DFT results

Q: What does r2SCAN+rVV10 give for Sr4NTe2 (space group I4/mmm)?
A: The reflection dip wavelength λ_dip is 670 nm and the reflectivity at the bottom of the spectral dip is 7 %.

Q: What does Boltzmann equation in r2SCAN+rVV10 give for TlGeTe2 (space group P2_1/c) (temperature: 300)?
A: The average κ_lat (r2SCAN+vdW, 300 K) is 0.39 W m⁻¹ K⁻¹, the lowest directional κL at room temperature (r2SCAN, phonon BTE) is 0.33 W m⁻¹ K⁻¹, the ratio of κL in the most conductive direction to that in the least conductive at room temperature (Boltzmann transport, r²SCAN) is 1.58, the average relative linewidth ⟨Γ/ω⟩ at room temperature from the r2SCAN phonon Boltzmann equation is 4.46 % and the fraction of the phonon thermal conductivity carried by interband tunneling at room temperature (r2SCAN BTE) is 19.06 %.

Q: What does r2SCAN + SOC give for valence-band holes in h-YInO3?
A: The S (900 K, doping 1e+18 cm⁻³) is 838 μV K⁻¹, the S (900 K, doping 1e+19 cm⁻³) is 640 μV K⁻¹, the S (900 K, doping 1e+20 cm⁻³) is 441 μV K⁻¹ and the S (900 K, doping 1e+21 cm⁻³) is 243 μV K⁻¹.

Q: What does LC-ωPBE give for Rb2SrCdCl6 (rubidium strontium cadmium chloride) (space group Fm-3m) (on the lattice of Cs2SrCdCl6)?
A: The calculated energy band gap is 10.99 eV.

Q: What does r²SCAN give for SrAu5In intermetallic (space group I-4m2)?
A: The interband part of Im ε(ω) at a photon energy of 0.5 eV is 60, the interband part of Im ε(ω) at a photon energy of 0.75 eV is 56, the interband part of Im ε(ω) at a photon energy of 1 eV is 45, the interband part of Im ε(ω) at a photon energy of 1.25 eV is 30, the interband part of Im ε(ω) at a photon energy of 1.5 eV is 26 and the interband part of Im ε(ω) at a photon energy of 2 eV is 22.

Q: What does r²SCAN give for ZrN on InAlAs2(001)?
A: The interfacial energy per unit area (γ_int) is 1.54 J m-2.

Q: What does r²SCAN give for U3Si2C2 (space group I4/mmm)?
A: The electric field gradient (EFG) Vzz at silicon nuclei is 1.02 ×10²¹ V/m², the silicon electric field gradient (EFG) asymmetry parameter is 0.55, the electric field gradient (EFG) Vzz at carbon nuclei is 0.26 ×10²¹ V/m² and the carbon electric field gradient (EFG) asymmetry parameter is 0.91.

Task: estimate the r2SCAN+rVV10 result for MoS2 (molybdenum sulfide) (space group P-6m2).
Answer: mass per unit volume 4.76 g/cm³
In experiments on MoS2 (P63/mmc), the density is 4.9 g/cm³ (given as specific gravity).

Task: estimate the r²SCAN result for CaLa8Rh4 intermetallic (space group C2/m) (remark: metallic, and in good metals electrons carry most of the heat).
Answer: ratio of bulk to shear moduli (K/G) 2.53, longitudinal elastic wave velocity (vl) 2.88 km s⁻¹, transverse wave speed cT 1.46 km s⁻¹, average speed of sound 1.64 km s⁻¹, Debye temperature 150 K and lower limit of lattice thermal conductivity 0.31 W m⁻¹ K⁻¹

Task: estimate the DD-RSH-CAM with spin-orbit coupling result for CdZn2S3 (cadmium zinc sulfide) (space group Cc).
Answer: calculated excess of the smallest direct bandgap over the fundamental bandgap at the DD-RSH-CAM level 0.00 eV

Q: What does r²SCAN give for Y4Au2In5 intermetallic (space group P2/m)?
A: The distance between nearest gold atoms is 2.84 angstrom, the dNN(Au–In) is 2.92 angstrom, the dNN(Y–Au) is 2.97 angstrom and the distance between nearest indium atoms is 3.02 angstrom.

Task: estimate the r2SCAN, from the Fermi surface result for Hf3Zr2C2 (hafnium zirconium carbide) (space group Cm).
Answer: mean intraband plasma frequency 1.74 eV